SCAN predicts that Ba3Ho2P4S16 in Pbcn has a unit cell volume (Z = 4) of 2501 Å³ and a volume per atom of 25.01 Å³. PET-OMat-S (machine-learned potential) predicts that WMoO6 in #123 has a volume of the conventional unit cell (8 atoms) of 113.0 Å³ and a volume per atom of 14.13 Å³. PBEsol gives Sc4Rh2CoPd in #12 a volume of the conventional unit cell (16 atoms) of 257.8 Å³. BEEF-vdW gives ZrTiPbN2 in Cmcm a volume of the conventional unit cell (Z = 4) of 367.1 Å³. r²SCAN predicts that 1T-TiS2 has a conventional cell volume of 60.78 Å³ and a number of atoms in the cell of 3. r²SCAN gives Ti5Fe3 in #65 a volume of the conventional unit cell (Z = 2) of 217.8 Å³ and a volume per atom of 13.61 Å³. r²SCAN gives Co4Ir in #87 a unit cell volume of 117.9 Å³, a number of formula units Z of 2 and a volume per atom of 11.79 Å³. PBEsol predicts that AuIn2 in #164 has a conventional cell volume of 67.15 Å³ and a number of formula units Z of 1. MACE-MPA-0+D3(BJ) (machine-learned potential) predicts that Bi5SbTe8S in #8 has a unit cell volume of 978.9 Å³ and a number of atoms in the cell of 30. r²SCAN gives KCoUN3 in #11 a cell volume V of 203.2 Å³ and a number of formula units Z of 2. GFN1-xTB (tight binding) predicts that Ga4NPAs2 in #25 (remark: doubtful: it relaxed to a cell whose proportions differ from the given one's by over 8%) has a conventional cell volume of 210.8 Å³ and a number of formula units Z of 1. PET-MAD-S 1.6 (machine-learned potential) gives MoPtSi in #62 a unit-cell volume of 171.6 Å³, a number of formula units Z of 4 and a volume per atom of 14.30 Å³.